Compound; Symmetry; Functional; Remark; ΔHf [eV/atom]; expt.
monoclinic Sc6SiSe5; C2/m, No. 12; DFT-r2SCAN; -; -1.70; -
monoclinic Ba2InGa2As4; C2/m, No. 12; r2SCAN+rVV10; -; -0.76; -
CuMgMnPtSe4; P4/nmm; r2SCAN+rVV10; -; -0.62; -
tetragonal LiZrPt2; P4/mmm, No. 123; TM; -; -0.79; -
SrPd2Si; Cmcm; DFT-r2SCAN; -; -0.79; -
rhombohedral Au2RuBr6; R-3, No. 148; TM; doubtful: it includes the strain energy of another functional's geometry; -0.22; -
cubic BaCaBi6; Fm-3m, No. 225; DFT-r2SCAN; -; -0.45; -
orthorhombic TiO(IO3)2; Cmc2_1, No. 36; r2SCAN+rVV10; -; -1.22; -
orthorhombic Nb2VB4; Immm, No. 71; SOGGA; -; -0.83; -
cubic Ir7Al; Fm-3m, No. 225; DFT-r2SCAN; -; -0.25; -
Ca2La4Pd3Pt3; I4/mmm; r2SCAN+SOC; doubtful: it includes the strain energy of another functional's geometry; -0.91; -
RbZnSeH; R-3m; DFT-PBEsol; -; -0.61; -
AgCu; R-3m; DFT-HSE06; doubtful: it includes the strain energy of another functional's geometry; 0.10; -
rhombohedral SnSiC2; R3m, No. 160; r2SCAN+rVV10; -; 0.84; -
monoclinic Li2CdPuCl8; P2/m, No. 10; r2SCAN+U; -; -1.84; -
tetragonal Nb2WCo9; P4/mmm, No. 123; DFT-r2SCAN; -; 0.04; -
orthorhombic CaRhAl; Pnma, No. 62; DFT-r2SCAN; -; -0.70; -
orthorhombic La2Cu3Zn5; Ibam, No. 72; DFT-r2SCAN; -; -0.28; -
Cu2Al2O5; R-3m; DFT-r2SCAN; -; -1.94; -
ScRhNiGa; F-43m; mBEEF; -; -0.79; -
monoclinic C9H14ClNO6; C2/c, No. 15; r2SCAN+rVV10; -; -0.59; -
orthorhombic CaAl2Si2O7(OH)2·H2O; Cmcm, No. 63; r2SCAN+D4; -; -2.60; formation enthalpy = -4869.1 kJ/mol for CaAl2Si2O7(OH)2(H2O), or -2.6561 eV/atom (lawsonite, 298 K)
rhombohedral ScYO2; R-3m, No. 166; DFT (LDA); -; -3.16; -
trigonal TbMgInCl6; P-31c, No. 163; r2SCAN+rVV10; -; -2.14; -
TlCu3Se2; C2/m; DFT-r2SCAN; -; -0.24; -
monoclinic W2ReS3Se3; Cm, No. 8; DFT (LDA); doubtful: it includes the strain energy of another functional's geometry; -0.62; -
monoclinic Hf5TeS3; Cm, No. 8; DFT (LDA); doubtful: it includes the strain energy of another functional's geometry; -1.19; -
MoRu3Ge2; P4/mmm; DFT-r2SCAN; -; -0.13; -
HfGe5N8; I-4; DFT-PBEsol; -; -0.29; -
hexagonal InB5N4P2; P-6m2, No. 187; MS-B86bl; doubtful: it includes the strain energy of another functional's geometry; 0.72; -
Pb2Nb2O3(SeO3)4; C2/c; revPBE+D3; D3 may have made this false; -1.38; -
tetragonal HfTiN2; I4_1/amd, No. 141; DFT-r2SCAN; -; -1.89; -